First-principles data

Compound; Space group; Method; Remark; Total magnetic moment [μB per formula unit]
tetragonal yttrium orthoniobate; I4₁/a; r2SCAN meta-GGA; -; 0.00
TlCu₃Ni₃GaP₈O₂₈; P1; r²SCAN+U; the magnetic order is undecided; 1.00
Mn₃Nb₃GeSiB; P6̄; GGA-PBEsol; -; 0.22
MgSe (magnesium selenide); Pa3̄; r2SCAN meta-GGA; -; 0.00
Mn₃Pb₂O₈; R3̄m; r²SCAN+rVV10; -; 0.00
CaNaN₄; P4/mmm; GGA-PBEsol; -; 0.00
Ir₇CdMg₈F₄₈; R3̄; r2SCAN meta-GGA; the magnetic order is undecided; 9.00
Cs4PbSF4; Cm; r2SCAN meta-GGA; -; 0.00
PbFe₂; P3̄m1; GGA-PBEsol; another spin order may be lower; 4.55
PdCo; P4/nmm; r2SCAN meta-GGA; -; 2.29
Ta₂Zr₂C₃; C2/m; r2SCAN meta-GGA; -; 0.00
MnCu14Ge; Amm2; r2SCAN meta-GGA; -; 0.00